{"formula": "Cd3Te4Zn", "sg": "#65", "xc": "AM05", "volume of the conventional unit cell [Å³]": 416.2, "number of formula units Z": 2}
{"formula": "Ga3Lu", "sg": "#221", "xc": "GGA-PBEsol", "volume of the conventional unit cell (Z = 1) [Å³]": 70.77}
{"formula": "Ge2InLa2", "sg": "#127", "xc": "r²SCAN", "volume of the conventional unit cell (10 atoms) [Å³]": 265.5, "volume per atom [Å³]": 26.55}
{"formula": "La2MnO6Ru", "sg": "#14", "xc": "r²SCAN", "volume of the conventional unit cell (20 atoms) [Å³]": 245.8, "volume per atom [Å³]": 12.29}
{"formula": "F4La2S2Sr", "sg": "#139", "xc": "r²SCAN", "volume of the conventional unit cell (Z = 2) [Å³]": 325.8}
{"formula": "ClS", "sg": "#41", "xc": "r²SCAN+D3(BJ)", "volume of the conventional unit cell [Å³]": 428.2, "number of formula units Z": 8}
{"formula": "Ba3As2O2Se6", "sg": "P-3m1", "xc": "MS1", "volume of the conventional unit cell [Å³]": 392.0, "number of formula units Z": 1}
{"formula": "CrH2NpO6", "sg": "#2", "xc": "r²SCAN", "volume of the conventional unit cell (10 atoms) [Å³]": 104.8}
{"formula": "Al2GeMgP4", "sg": "#82", "xc": "r²SCAN", "volume of the conventional unit cell (Z = 2) [Å³]": 340.0}
{"formula": "CuPbH3", "sg": "Pm-3m", "xc": "GGA-PBEsol", "volume of the conventional unit cell (5 atoms) [Å³]": 50.91}
{"formula": "CoCuN4Sr4", "sg": "#12", "xc": "RPBE", "volume of the conventional unit cell (20 atoms) [Å³]": 383.9}
{"formula": "As4Cd2SiSn", "sg": "#82", "xc": "r²SCAN", "volume of the conventional unit cell [Å³]": 417.4, "number of formula units Z": 2, "volume per atom [Å³]": 26.09}
{"formula": "Ta4B3", "sg": "Cm", "xc": "r²SCAN", "volume of the conventional unit cell (56 atoms) [Å³]": 687.7, "volume per atom [Å³]": 12.28}
{"formula": "ZnNiCrO(PO4)2", "sg": "Pnma", "xc": "r²SCAN+U", "volume of the conventional unit cell (Z = 4) [Å³]": 630.0, "volume per atom [Å³]": 11.25}
{"formula": "AlMoNb2", "sg": "#225", "xc": "r²SCAN", "volume of the conventional unit cell (Z = 4) [Å³]": 268.7, "volume per atom [Å³]": 16.79}
{"formula": "In3Sn2PbSb3", "sg": "R3", "xc": "MACE-MPA-0 (machine-learned potential)", "volume of the conventional unit cell (hexagonal axes) [Å³]": 831.2, "number of atoms in the cell": 27, "volume per atom [Å³]": 30.78}
{"formula": "In2Ga3Al2P7", "sg": "R3m", "xc": "GFN1-xTB (tight binding)", "volume of the conventional unit cell (hexagonal axes, 42 atoms) [Å³]": 967.5}
{"formula": "AuSeTl", "sg": "#74", "xc": "r²SCAN+rVV10", "volume of the conventional unit cell (12 atoms) [Å³]": 327.5}
{"formula": "SnZn2", "sg": "#225", "xc": "MS-B86bl", "volume of the conventional unit cell [Å³]": 258.9, "number of atoms in the cell": 12, "volume per atom [Å³]": 21.57}
{"formula": "CdZnTe2", "sg": "P3m1", "xc": "PBE+D3(BJ)", "volume of the conventional unit cell (12 atoms) [Å³]": 381.9, "volume per atom [Å³]": 31.82}
{"formula": "InS3Sb3Se3", "sg": "#160", "xc": "PET-OMAD-S+D3(BJ) (machine-learned potential)", "volume of the conventional unit cell (hexagonal axes) [Å³]": 694.5, "number of atoms in the cell": 30, "volume per atom [Å³]": 23.15}
{"formula": "NaLiMg2Pd2H6", "sg": "P-3m1", "xc": "r²SCAN", "volume of the conventional unit cell [Å³]": 137.1, "number of atoms in the cell": 12}
{"formula": "Sb2O5", "sg": "C2/c", "xc": "HSE", "volume of the conventional unit cell (28 atoms) [Å³]": 322.0}
{"formula": "Co5Zn", "sg": "P-62m", "xc": "r²SCAN", "volume of the conventional unit cell (Z = 1) [Å³]": 66.12, "volume per atom [Å³]": 11.02}